Task: estimate the r²SCAN result for Mg on Hf's site next to a vacancy of O in HfO2 (space group Pca21) (remark: the host may rearrange around Mg_Hf–v_O(+2)).
Answer: metastable (+1/+2) defect level above the top of the valence band 0.49 eV